Zr2N (P-3m1, No. 164) | LAK | density of states within about 0.2 eV of the Fermi level: 0.821 states/eV per atom | mean Fermi velocity: 2.804 10⁵ m/s | energy relative to the P42/mnm structure: 23.99 meV/atom
ZrTi2N3 (I4/mmm, No. 139), under uniaxial strain of -2.25% in the [110] direction | DFT-PBEsol | density of states within about 0.2 eV of the Fermi level: 0.378 states/eV per atom | uniaxial stress, positive in tension: -13.79 GPa
Zr6RuC (P-1, No. 2), using the Zr6RuO cell parameters | DFT-r2SCAN | density of states within about 0.2 eV of the Fermi level: 0.671 states/eV per atom
ScPt2In (P4/mmm, No. 123) | DFT (LDA) | density of states within about 0.2 eV of the Fermi level: 0.464 states/eV per atom | mean Fermi velocity: 5.327 10⁵ m/s
CaCoAs2 (P4/nmm, No. 129), at 6 GPa | r2SCAN+rVV10 | density of states within about 0.2 eV of the Fermi level: 0.648 states/eV per atom
rock-salt TaC (Fm-3m) | DFT (LDA) | density of states within about 0.2 eV of the Fermi level: 0.305 states/eV per atom | mean Fermi velocity: 9.668 10⁵ m/s
Ag3Bi2 (C2/m, No. 12) | DFT-r2SCAN | density of states within about 0.2 eV of the Fermi level: 0.364 states/eV per atom
Au7Ga (Fm-3m, No. 225) | DFT-HSE06 | density of states within about 0.2 eV of the Fermi level: 0.229 states/eV per atom